Computed values

When NaAgSe [P6_3/mmc, No. 194] is calculated with PBEsol, the compression modulus is 36 GPa. We ran r²SCAN+rVV10 on Ti2W [P-3m1, No. 164] and found that its compression modulus is 169 GPa. When ordered Zn0.5Cd0.5Se [P3m1, No. 156] (SL with (m, n) = (3, 3)) is calculated with PET-MAD-S 1.6 (machine-learned potential), the compression modulus is 53 GPa. We ran r²SCAN+rVV10 on WTe3 [Cmcm, No. 63] and found that its compression modulus is 47 GPa. We ran r2SCAN on Zr4N3H [R3m, No. 160] and found that its compression modulus is 218 GPa. When Mg2Ga2Te5 [P-3m1, No. 164] is calculated with r²SCAN+rVV10, the compression modulus is 32 GPa. We ran r2SCAN on SrMg9Zn2 [I4_1/amd, No. 141] and found that its compression modulus is 40 GPa. When MoRhCu [Imm2] is calculated with PBEsol, the compression modulus is 258 GPa. We ran r2SCAN on MgIn2HfO6 [R3] and found that its compression modulus is 167 GPa. We ran r2SCAN on LaMn3Cr4O12 [Im-3] and found that its compression modulus is 221 GPa. When HfZrPtS6 [P3m1, No. 156] is calculated with HSE06+D3(BJ), the compression modulus is 52 GPa. When Ga3AlAs2Sb2 [Cmm2, No. 35] is calculated with PET-OMAD-S (machine-learned potential), the compression modulus is 55 GPa. When Ca6Ga2As2Se5 [P6_3/mmc, No. 194] is calculated with r²SCAN+rVV10, the compression modulus is 57 GPa. We ran PBEsol on Ti2WC2 [P4/mbm, No. 127] and found that its compression modulus is 291 GPa. We ran r2SCAN on Sr6BiO8 [Fm-3m, No. 225] and found that its compression modulus is 86 GPa. When Y2Zn2Al [Cmmm] is calculated with r2SCAN, the compression modulus is 70 GPa. We ran r2SCAN on Ti3NbRh2 [P4/mmm, No. 123] and found that its compression modulus is 179 GPa. We ran r2SCAN on PdZrO4 [P2/c] and found that its compression modulus is 191 GPa. When BaTaO3 [Pm-3m, No. 221] is calculated with r2SCAN, the compression modulus is 196 GPa. We ran r2SCAN on LaAu6Si2 [P4/mmm, No. 123] and found that its compression modulus is 121 GPa. When Y2Rh5As2 [P4/mmm] is calculated with r2SCAN, the compression modulus is 149 GPa. We ran r2SCAN on LaMgPt2 [R-3m, No. 166] and found that its compression modulus is 94 GPa. When BaRuAs [P4/nmm, No. 129] is calculated with r²SCAN+rVV10, the compression modulus is 34 GPa. We ran r2SCAN on ScAl3C3 [P6_3/mmc, No. 194] and found that its compression modulus is 177 GPa. We ran MACE-MPA-0 (machine-learned potential) on Zr2MnRh [Cmmm, No. 65] and found that its compression modulus is 130 GPa. We ran r²SCAN+rVV10 on RhTiTe4 [C2/m, No. 12] and found that its compression modulus is 31 GPa. When Nb2RhPd [P4/mmm] is calculated with r2SCAN, the compression modulus is 218 GPa. When CaY2Ni4Al2 [C2/m] is calculated with r2SCAN, the compression modulus is 91 GPa. We ran r2SCAN on Y2MgAg [P4/mmm] and found that its compression modulus is 56 GPa. We ran r2SCAN on AgPdSe2 [R-3m, No. 166] and found that its compression modulus is 87 GPa. We ran r²SCAN+rVV10 on ZrCl [R-3m, No. 166] and found that its compression modulus is 44 GPa. When AcH2 [Fm-3m] is calculated with r2SCAN, the compression modulus is 56 GPa.